Crystal, Space group, Theory, Curie Weiss temperature [K]
KCu4(PO4)3, P-1, r²SCAN+U, -21